{"formula": "Ti₃O", "sg": "P312, No. 149", "xc": "r²SCAN", "pressure derivative of the highest mode frequency [cm-1/GPa]": 5.1, "Grüneisen parameter of the highest-frequency mode": 1.72, "min. Grüneisen γ (modes ≥ 50 cm-1)": 0.5, "bulk modulus B [GPa]": 166}